PET-OMat-S (machine-learned potential) gives ordered Si0.5Ge0.5 in Iba2, no. 45 a unit cell volume of 319.2 Å³, a number of atoms in the cell of 16 and a volume per atom of 19.95 Å³. PBE gives Al2AsSb in R3m, no. 160 a cell volume (hexagonal axes) of 324.2 Å³ and a number of formula units Z of 3. PBEsol predicts that La2GaAl2Si3 in Pm, no. 6 has a conventional cell volume (8 atoms) of 160.5 Å³. HSE06 predicts that FePb in P6/mmm, no. 191 has a unit cell volume (Z = 3) of 129.1 Å³. PBEsol gives CoPtGeSi3 in R3m, no. 160 a unit cell volume (hexagonal axes) of 263.2 Å³ and a number of atoms in the cell of 18. r2SCAN predicts that In4Al2AsPSb4 in C2, no. 5 has a volume of the unit cell (24 atoms) of 725.8 Å³. PBEsol predicts that NbRu2Al in P4/mmm, no. 123 has a volume of the unit cell of 58.28 Å³, a number of atoms in the cell of 4 and a volume per atom of 14.57 Å³. OFR2 gives Ag2CuAl in P4/mmm a unit cell volume (Z = 1) of 59.43 Å³.